Computed values

formula & space group & method & remark & result \\
\hline
orthorhombic Sc$_3$CoZn & Fmmm & DFT (r2SCAN) & - & unit cell volume 741.2 Å³; number of atoms in the cell 40 \\
Nb6Mo5Ni & Immm & DFT (PBEsol) & - & volume of the conventional unit cell 383.4 Å³; number of formula units Z 2 \\
rhombohedral In$_2$NBr & R3m & PET-OMAD-S+D3(BJ) (machine-learned potential) & - & cell volume V (hexagonal axes, Z = 3) 265.1 Å³ \\
half-Heusler NaMgP & - & DFT (PBEsol) & - & unit cell volume (Z = 4) 251.9 Å³ \\
tetragonal lanthanum tantalate (LaTaO$_4$) & P-4m2 & DFT (PBE) & - & volume of the unit cell 76.74 Å³; number of formula units Z 1; volume per atom 12.79 Å³ \\
inverse perovskite La$_3$InN & - & r²SCAN+rVV10 & - & volume of the unit cell (Z = 1) 134.0 Å³ \\
orthorhombic strontium tellurate (SrTeO$_4$) & Pbcn & r²SCAN+rVV10 & - & unit-cell volume 365.0 Å³; number of atoms in the cell 24; volume per atom 15.21 Å³ \\
trigonal Al$_2$GaP$_2$As & P3m1 & MACE-MPA-0 (machine-learned potential) & - & volume of the unit cell 129.5 Å³; number of formula units Z 1 \\
hexagonal CoCu & P-6m2 & MACE-MPA-0 (machine-learned potential) & - & unit cell volume (Z = 1) 22.88 Å³ \\
hexagonal Y$_3$FeIn$_5$ & P-62m & hybrid DFT (HSE06) & not the ground state; doubtful & unit-cell volume 218.8 Å³; number of formula units Z 1 \\
tetragonal MgScPt & I4mm & r²SCAN+rVV10 & - & cell volume V 110.6 Å³; number of atoms in the cell 6 \\
monoclinic Pb$_2$NbO$_2$(SeO$_3$)$_2$Cl & P2$_1$ & revPBE & it relaxed far from the starting structure & unit cell volume 533.7 Å³; number of formula units Z 2 \\
trigonal BiAuHfTe$_4$ & P-3m1 & r²SCAN+rVV10 & - & volume of the unit cell (Z = 2) 436.9 Å³ \\
monoclinic MoNi$_2$Si$_2$ & P2$_1$/m & DFT (r2SCAN) & - & volume of the conventional unit cell (80 atoms) 1000 Å³ \\
tetragonal CoNi$_{47}$Ge$_{16}$ & I4/mmm & DFT (r2SCAN) & - & unit cell volume 1412 Å³; number of formula units Z 2 \\
D019 MoCo$_3$ & - & PET-OMat-S (machine-learned potential) & - & unit cell volume 91.49 Å³; number of formula units Z 2 \\
rhombohedral Na$_2$AuF & R-3m & vdW-DF2 & doubtful: it relaxed to a cell whose proportions differ from the given one's by over 8% & cell volume V (hexagonal axes, Z = 3) 221.1 Å³; volume per atom 18.42 Å³ \\
monoclinic Sc$_2$PdGe & P2$_1$/m & DFT (r2SCAN) & - & cell volume (Z = 2) 153.1 Å³ \\
HfTaCo2H6 & Amm2 & DFT (r2SCAN) & - & unit cell volume (20 atoms) 146.4 Å³; volume per atom 7.320 Å³ \\
cubic HfNbMn$_2$ & Fm-3m & SevenNet-0 (machine-learned potential) & - & unit cell volume 239.9 Å³; number of formula units Z 4; volume per atom 14.99 Å³ \\
TaPb2 & Fddd & DFT (r2SCAN) & - & volume of the conventional unit cell (Z = 16) 1163 Å³ \\
cubic Sc$_4$MgFe & F-43m & DFT (r2SCAN) & - & cell volume V (96 atoms) 2111 Å³; volume per atom 21.99 Å³ \\
tetragonal La$_2$Rh$_3$CuGe$_4$ & P-4m2 & DFT (r2SCAN) & - & cell volume (Z = 1) 186.4 Å³; volume per atom 18.64 Å³ \\
tetragonal Nb$_2$WGe$_2$ & P4/mbm & SOGGA & - & cell volume 157.6 Å³; number of formula units Z 2 \\